1. YMg2Zn9 (R-3m): DFT-r2SCAN plasma frequency 4.78 eV, v_F,rms 6.44 ×10⁵ m/s, electrical resistivity times electron MFP 15.0 ×10⁻¹⁶ Ω m², smallest intraband plasma frequency 4.49 eV, ħω_p (max) 4.91 eV, ρλ product along the best axis 13.8 ×10⁻¹⁶ Ω m²
2. ScYN2 (Pmmn), on the lattice of ScInN2: WC computed bandgap 0.00 eV
3. AgP2VS6, nanosheet: DFT-PBEsol (remark: not the ground state) lattice parameter a 5.725 Å, cell length b 10.64 Å, thickness t measured between outermost atomic centres 3.674 Å
4. Zr4C3 (C2/m): DFT-r2SCAN mass density 6.34 g/cm³, decomposition energy ΔE_d (compound minus competing phases) 12 meV per atom, cohesive energy of the solid 7.44 eV per atom, DOS at E_F 0.33 per eV per atom
5. Nb5GaSi2 (I4/mcm): DFT-r2SCAN Im ε_inter at ħω = 3 eV 17, Im ε_inter at ħω = 5 eV 11
6. ordered Ge0.2Si0.8 (I-4m2), P = 1.5 GPa: PET-OMAD-S (machine-learned potential) frequency of the lowest Γ-point optical mode (negative values denote imaginary frequencies) 78.56 1/cm
7. Y4Bi3Te (I4/mmm), wavelength: 555, thickness: 200: PBEsol, from the optical spectrum plasma frequency ω_p of the free electrons 3.36 eV
8. W2CoRh (P4/mmm): DFT-r2SCAN worst-axis ρ_0λ 15.0 ×10⁻¹⁶ Ω m²
9. W (Im-3m): AM05 density of states within about 0.4 eV of the Fermi energy 0.490 states/eV per atom
10. Pt2AuZn6 (C2/m), substitutional Ag on the Zn site (next to 3 Au, 4 Pt and 5 Zn), on 1 of 24 sublattice sites: GAM density of states within about 0.4 eV of the Fermi energy 0.272 states/eV per atom
11. La2Bi2O7 (Fd-3m): DFT-r2SCAN lowest of the three principal plasma energies 1.74 eV, middle principal plasma frequency normalised by the highest 1, solar-weighted absorptance of a planar surface 80 %, visible light transmittance of a film 10 nm thick 85 %, Q_LSP (−ε′/ε″) at 633 nm 0.00, optical reflectivity at a wavelength of 633 nm 15 %
12. Sc6Pd5 (Cmmm): DFT-r2SCAN CIELAB lightness L* 75, CIE a* 0.00, color parameter b* 29, CIELAB chroma C* 29